Calculated properties

When the 119Sn Mössbauer spectrum of YTaPd2Sn2 (Pmn2_1, no. 31) is calculated with r2SCAN, the site-averaged isomer shift δ_IS (CaSnO3 or SnO2 reference) is 1.58 mm/s.
We ran r2SCAN on the 119Sn Mössbauer spectrum of Sr2IrPt3Sn4 (P-4m2) and found that its site-averaged isomer shift δ_IS (CaSnO3 or SnO2 reference) is 1.65 mm/s.
When the 119Sn Mössbauer spectrum of LaPd2Sn3 (Pbcm, no. 57) is calculated with r2SCAN, the site-averaged isomer shift δ_IS (CaSnO3 or SnO2 reference) is 1.97 mm/s.
When the 119Sn Mössbauer spectrum of Ca6Cu2Sn (Immm, no. 71) is calculated with r2SCAN, the site-averaged isomer shift δ_IS (CaSnO3 or SnO2 reference) is 1.89 mm/s.
When the 119Sn Mössbauer spectrum of Ca2Cu2Sn3 (C2/m) is calculated with r2SCAN, the site-averaged isomer shift δ_IS (CaSnO3 or SnO2 reference) is 2.10 mm/s.